Simulation summary

Crystal	Symmetry	Functional	Lowest ω_opt(Γ) (< 0 if imaginary) [cm^-1]	Basal-plane ρe-ph at 300 K [μΩ cm]	c-axis electron-phonon resistivity at 300 K [μΩ cm]	Dimensionless electron–phonon coupling λel-ph	Mean free path le of conduction electrons at 300 K [nm]
trigonal HfTa₃Nb₂C₆	P3m1, No. 156	DFT-PBEsol	84.80	21.69	25.48	0.690	4.574